Be<sub>4</sub>IrAl (space group F-43m) was studied in B3PW91, where its theoretical bandgap energy equals 1.57 eV. Within HSE06, antisite silicon on the oxygen site in a-O<sub>0.4545</sub>Hf<sub>0.1818</sub>Si<sub>0.1818</sub>N<sub>0.1818</sub> (remark: this method missed its lab check in oxides; a learned potential made the glass; often inside a band) is found to have a SD of vertical charge transition level from E<sub>VBM</sub> across defect sites (q: -1 → -2) of 0.25 eV.